r2SCAN run on TiZn₂ intermetallic (No. 164) finished: ΔE_f = -0.16 eV per atom
revPBE+D3 run on LaRu4P12 (Im-3) finished: ΔE_f = -0.83 eV per atom
LAK run on AlIn₃P₂AsSb (No. 1) (remark: doubtful: it includes the strain energy of another functional's geometry) finished: ΔE_f = -0.42 eV per atom
r2SCAN-L run on monoclinic copper difluoride finished: ΔE_f = -1.70 eV per atom; vs experiment: formation enthalpy -131.2 kcal/mol (298 K)